First-principles data

Q: What does r²SCAN+rVV10 give for triclinic C$_{16}$H$_{24}$Cl$_{2}$N$_{2}$O$_{4}$ (P$\bar{1}$)?
A: The field gradient Vzz (N) is -2.35 ×10²¹ V/m², the field gradient's asymmetry (N) is 0.95, the quadrupole coupling size (N) is 1.16 MHz, the highest NQR line (N) is 1.15 MHz, the field gradient Vzz (Cl) is 33.9 ×10²¹ V/m² and the field gradient's asymmetry (Cl) is 0.10.

Q: What does r²SCAN+rVV10 shifted to the HSE06 gap give for rhombohedral CaBaAsI (R3m)?
A: The refractive index at long wavelengths is 2.41, the electronic permittivity is 5.80, the refractive index at 589 nm is 2.80, the birefringence at long wavelengths is 0.008, the birefringence at 589 nm is 0.106 and the onset of direct absorption at 1 per μm is 2.17 eV.

Q: What does r2SCAN give for ZrMnPd6 (P4/mmm)?
A: The bulk modulus is 169 GPa.

Task: estimate the r²SCAN+rVV10 shifted to the HSE06 gap result for monoclinic Sr$_{6}$PN$_{2}$Cl$_{3}$ (C2/m).
Answer: refractive index at 589 nm (perpendicular to the ab plane) 2.26, refractive index at 589 nm (along b) 2.30 and refractive index at 589 nm (along a) 2.30

Q: What does r2SCAN give for orthorhombic SnAgTlS$_{3}$ (Pnma)?
A: The mean Bader charge (Tl) is 0.60 e, the mean Bader charge (Ag) is 0.39 e, the mean Bader charge (Sn) is 1.67 e and the mean Bader charge (S) is -0.89 e.

Task: estimate the r2SCAN result for tetragonal AgLaF$_{4}$ (P4/mmm).
Answer: median energy of the optical transitions 11.93 eV

Q: What does r²SCAN+rVV10 give for monoclinic BiBaAs (P2$_{1}$/m)?
A: The permittivity at 633 nm (ε1) is -5.3 and the permittivity at 633 nm (ε2) is 7.0.

Task: estimate the r2SCAN result for the 119Sn Mössbauer spectrum of rhombohedral Sn$_{4}$CuPt$_{2}$ (R$\bar{3}$m).
Answer: mean isomer shift against CaSnO3 or SnO2 1.97 mm/s